Calculations on Cs2ZnSn3Se8 [P212121] with optB86b-vdW yield a unit cell volume (56 atoms) of 1807 Å³.
Calculations on AuW2S4Br [Pmc21] with r²SCAN+rVV10 yield a unit cell volume of 338.9 Å³ and a number of atoms in the cell of 16.
Calculations on CaBiO2Cl [Cmcm] with r²SCAN yield a unit cell volume of 373.2 Å³, a number of atoms in the cell of 20 and a volume per atom of 18.66 Å³.
Calculations on La2FeVO6 [P4/mmm] with GGA-PBE yield a unit cell volume of 118.8 Å³ and a number of formula units Z of 1.